Calculated properties

## pyrite FeS2 in No. 205
r2SCAN+D3 results
magnetic moment per formula unit: 0.00 μB

## BaSn5 in No. 191
r²SCAN results
magnetic moment per formula unit: 0.00 μB

## MnFe2C in P21/c
GGA-PBEsol results
magnetic moment per formula unit: 0.22 μB

## YSc2Ni9 in No. 166
r²SCAN results
magnetic moment per formula unit: 1.85 μB

## La3ZnO6 in No. 36
r²SCAN results
magnetic moment per formula unit: 1.0 μB

## AuVSe3 in No. 164
r2SCAN+rVV10 results
remark: the magnetic order is undecided
magnetic moment per formula unit: 0.00 μB

## GeS in R-3m
r2SCAN+rVV10 results
magnetic moment per formula unit: 0.00 μB

## CaLa2Sb2Te3 in P4/nmm
r2SCAN+rVV10 results
magnetic moment per formula unit: 0.00 μB

## Ag2InAlSe4 in No. 82
r2SCAN+rVV10 results
magnetic moment per formula unit: 0.00 μB

## vacancy-ordered double perovskite Cs2MoCl6 in Fm-3m
GGA-PBE results
magnetic moment per formula unit: 2.00 μB

## Mn8Cr in No. 139
MS1 results
remark: doubtful; another spin order may be lower
magnetic moment per formula unit: 4.97 μB

## Be2GaGeSiN5 in No. 5
r²SCAN results
magnetic moment per formula unit: 0.00 μB

## RbTlMnO4 in No. 1
PBE+U results
remark: another spin order may be lower
magnetic moment per formula unit: 1.00 μB

## ScInS3 in No. 109
r²SCAN results
magnetic moment per formula unit: 0.00 μB

## CaHf(BO3)2 in No. 148
r2SCAN+rVV10 results
magnetic moment per formula unit: 0.00 μB

## EuSe2 in No. 71
r²SCAN results
remark: another spin order may be lower
magnetic moment per formula unit: 6.00 μB

## K3NbO4 in No. 31
r²SCAN results
magnetic moment per formula unit: 0.00 μB

## RbKOs2O8 in No. 119
r²SCAN results
magnetic moment per formula unit: 2.00 μB

## LiAg2TaO4 in No. 15
GGA-PBE results
magnetic moment per formula unit: 0.00 μB

## BaTbAgTe3 in Cmcm
r²SCAN results
remark: 4f moments left out
magnetic moment per formula unit: 0.00 μB

## Ca4Co3Ir3Pb2 in No. 166
LAK results
remark: another spin order may be lower
magnetic moment per formula unit: 5.17 μB

## Ca2Rh3As in No. 166
r2SCAN+rVV10 results
magnetic moment per formula unit: 0.00 μB

## cubic LaFeO3 in Pm-3m
GGA-PBE results
remark: another spin order may be lower
magnetic moment per formula unit: 3.02 μB

## K3Cu8Te10 in No. 71
r²SCAN results
magnetic moment per formula unit: 0.00 μB